Calculated properties

InGe2NbO8 (space group #119) was studied in DFT (r2SCAN) (remark: signs depend on the cell's orientation), where its electronic contribution to the Pockels coefficient r51 equals -0.49 pm/V and its electronic contribution to the Pockels coefficient r13 equals -0.55 pm/V.